Simulation summary

TaOIBrCl (C2/m); r2SCAN+rVV10; electron effective mass along an axis tilted 15 degrees from [101]: 1.9 m_0; electron effective mass along an axis tilted 4 degrees from [10−1]: 4.5 m_0; electron effective mass along the b axis: 6.6 m_0
orthorhombic KCeAuSe3 (Cmcm); r2SCAN+rVV10; conduction-band effective mass along a: 18 m_0
tetragonal BaPr2In2O7 (P4_2/mnm); DFT (r2SCAN); effective mass of conduction electrons within the a–b plane: 0.35 m_0; electron effective mass along c: 0.50 m_0
tetragonal Na2PmYF8 (I-4m2); DFT (r2SCAN); effective mass of conduction electrons within the a–b plane: 0.65 m_0; electron effective mass along c: 0.74 m_0
orthorhombic Ag2UW2O10 (Pnma); DFT (r2SCAN); electron effective mass along the b axis: 5.2 m_0; conduction-band effective mass along a: 37 m_0
orthorhombic Cs2Mn3S4 (C222); r2SCAN+rVV10; conduction-band effective mass along a: 1.6 m_0; electron effective mass along c: 1.9 m_0; electron effective mass along the b axis: 2.0 m_0
triclinic C14H16CuN8O10 (P-1); r2SCAN+rVV10; me* along [1−11]: 1.7 m_0; electron effective mass along an axis tilted 16 degrees from [10−1]: 25 m_0
trigonal NaInHfF6 (P-31c); DFT (r2SCAN); effective mass of conduction electrons within the a–b plane: 0.94 m_0; electron effective mass along c: 0.55 m_0
LaCuO3 (Ama2); DFT (r2SCAN); conduction-band effective mass along a: 1.3 m_0; electron effective mass along c: 5.4 m_0; electron effective mass along the b axis: 13 m_0
monoclinic KCaTaS4 (P2_1/m); r2SCAN+rVV10; electron effective mass along the b axis: 0.69 m_0; electron effective mass at 18° from the c axis: 1.6 m_0; me* at 18° from the (100) plane normal: 4.3 m_0
triclinic SrRuF6 (P-1); DFT (r2SCAN); effective mass of electrons at an angle of 15° to the crystallographic a axis: 4.8 m_0; electron effective mass along an axis tilted 20 degrees from [011]: 7.9 m_0; electron effective mass along an axis tilted 22 degrees from [01−1]: 11 m_0
triclinic Ce4MgTi3O12 (P-1); r2SCAN+U; electron effective mass at 23° from the normal to the ac plane: 4.3 m_0; electron effective mass along an axis tilted 18 degrees from [011]: 5.5 m_0; effective mass of electrons at an angle of 13° to the crystallographic a axis: 18 m_0
orthorhombic rubidium germanium iodide (RbGeI3) (P2_12_12_1); r2SCAN+rVV10; conduction-band effective mass along a: 0.22 m_0; electron effective mass along the b axis: 1.1 m_0; electron effective mass along c: 40 m_0
tetragonal NaAg2AsS4 (I-42m); DFT (r2SCAN); effective mass of conduction electrons within the a–b plane: 0.32 m_0; electron effective mass along c: 0.26 m_0
monoclinic Tl3AtF2 (P2_1/m); r2SCAN+rVV10; electron effective mass at 3° from c*: 0.29 m_0; effective mass of electrons at an angle of 3° to the crystallographic a axis: 0.62 m_0; electron effective mass along the b axis: 1.1 m_0
La10Se19 (P42/n); r2SCAN+rVV10; effective mass of conduction electrons within the a–b plane: 0.37 m_0; electron effective mass along c: 0.70 m_0
monoclinic NaLiUS3 (P2_1/m); DFT (r2SCAN); electron effective mass along the b axis: 4.0 m_0; conduction-band effective mass along a: 6.9 m_0
WMoTe4 (P-6m2); r2SCAN+rVV10; effective mass of conduction electrons within the a–b plane: 0.53 m_0; electron effective mass along c: 0.59 m_0
CsKTeO3 (P-3m1); DFT (r2SCAN); effective mass of conduction electrons within the a–b plane: 1.2 m_0; electron effective mass along c: 4.0 m_0
monoclinic MnGaCl5 (C2/c); r2SCAN+U+rVV10; electron effective mass at 6° from the c axis: 0.53 m_0; me* at 6° from the (100) plane normal: 0.62 m_0; electron effective mass along the b axis: 0.73 m_0
C30H34O2 (P-1); r2SCAN+rVV10; electron effective mass along an axis tilted 18 degrees from [11−1]: 7.4 m_0; electron effective mass along an axis tilted 7 degrees from [1−11]: 22 m_0
orthorhombic Ba3PN (Pmc2_1); r2SCAN+rVV10; conduction-band effective mass along a: 0.53 m_0; electron effective mass along c: 0.61 m_0; electron effective mass along the b axis: 0.67 m_0
trigonal Y6MnGe2S14 (P3); DFT (r2SCAN); effective mass of conduction electrons within the a–b plane: 12 m_0; electron effective mass along c: 1.3 m_0
triclinic BeSc6Br10 (P-1); r2SCAN+rVV10; conduction-band effective mass at 4° to the b direction: 1.1 m_0; me* at 18° from the (100) plane normal: 2.5 m_0; electron effective mass at 7° from c*: 4.8 m_0
tetragonal SrMgZn2O4 (I-42m); DFT (r2SCAN); effective mass of conduction electrons within the a–b plane: 0.28 m_0; electron effective mass along c: 0.31 m_0
hexagonal zinc indium sulfide (P6_3mc); r2SCAN+rVV10; effective mass of conduction electrons within the a–b plane: 0.19 m_0; electron effective mass along c: 0.17 m_0
trigonal CaPdNpO6 (P-31c); DFT (r2SCAN); effective mass of conduction electrons within the a–b plane: 4.2 m_0; electron effective mass along c: 13 m_0
orthorhombic Fr2Pt3Te4 (Fmmm); r2SCAN+rVV10; conduction-band effective mass along a: 0.41 m_0; electron effective mass along c: 1.0 m_0; electron effective mass along the b axis: 1.4 m_0
trigonal TlScMo2O8 (P-3m1); DFT (r2SCAN); effective mass of conduction electrons within the a–b plane: 1.0 m_0; electron effective mass along c: 14 m_0
RbMnI2Cl (P4/mmm); r2SCAN+U+rVV10; effective mass of conduction electrons within the a–b plane: 0.28 m_0; electron effective mass along c: 0.40 m_0
RbBiVI6 (P312); r2SCAN+U+rVV10; effective mass of conduction electrons within the a–b plane: 1.5 m_0; electron effective mass along c: 1.0 m_0
rhombohedral Fr2LiAl3F12 (R-3m); DFT (r2SCAN); effective mass of conduction electrons within the a–b plane: 0.46 m_0; electron effective mass along c: 0.44 m_0